Computed values

TiNb2Mo2N5 (P3m1), Mo-site vanadium (site 1 of 2), 25% V
functional: WC
density of states within about 0.4 eV of the Fermi level: 0.342 states/eV per atom

MgFeF4 (Cmmm), -1.5% uniaxial strain along [001]
functional: DFT (PBEsol)
remark: doubtful
lowest optical phonon at the zone centre (negative if imaginary): -49.18 cm⁻¹

ZnCo4O5 (I-4)
functional: r²SCAN+U
energy above competing phases: 9 meV/atom

Be3Fe2Zr3O12 (Ia-3d)
functional: r²SCAN+U
bulk modulus: 223 GPa